At the r²SCAN shifted to the HSE06 gap level, τ-Zr(HPO4)2 shows an onset of direct absorption at 1 per μm of 6.60 eV, a calculated onset above band gap of 0.19 eV, an onset of direct absorption at 10 per μm of 6.81 eV, a direct absorption at 589 nm of 0.00 per μm and an efficiency of an ideal solar cell 0.5 μm thick by direct absorption of 0.0 %. At the GGA-PBEsol level, Ni2Au3CuSn6 [P-31c, trigonal] shows a volume of 19.5 Å³ per atom.